Computed values

Sr$_{4}$ScTi$_{3}$O$_{12}$ (Im-3m) was studied in HSE, where its calculated energy gap for one spin direction equals 4.13 eV.
Within HSE, Ag$_{7}$FeF$_{12}$ (R-3) is found to have a calculated energy gap for one spin direction of 3.34 eV.